Computed values

When AcPd4Al [Cmmm] is calculated with r2SCAN meta-GGA, the average Bader volume per Ac atom is 23.5 Å3, the average Bader volume per Pd atom is 20.2 Å3 and the average Bader volume per Al atom is 8.3 Å3.